First-principles data

Formula  Space group  Theory  Result
InMgSiN3  Cc  DFT (PBEsol)  cell volume V 289.7 Å³; number of formula units Z 4
Al5PAs3Sb  Imm2  GFN1-xTB (tight binding)  volume of the conventional unit cell 444.4 Å³; number of formula units Z 2; volume per atom 22.22 Å³
YInSe3  Pnma  r²SCAN+rVV10  conventional cell volume (Z = 4) 487.6 Å³; volume per atom 24.38 Å³
fluorite-type MnF2  -  HSE06+D3  volume of the conventional unit cell 136.2 Å³; number of atoms in the cell 12